Calculated properties

AlSnFe (space group I4mm, tetragonal) was studied in PBEsol, where its unit-cell volume (6 atoms) equals 91.57 Å³.

GaAl₃P₄ (space group P4̄3m, cubic) was studied in PBEsol, where its volume of the conventional unit cell equals 163.1 Å³, its number of formula units Z equals 1 and its volume per atom equals 20.39 Å³.

KCr3O5 (space group C2/m) was studied in r2SCAN+U, where its volume of the conventional unit cell equals 409.0 Å³ and its number of atoms in the cell equals 36.

Within PBEsol, CSi₇ (space group Pmm2, orthorhombic) is found to have a cell volume V (8 atoms) of 136.9 Å³.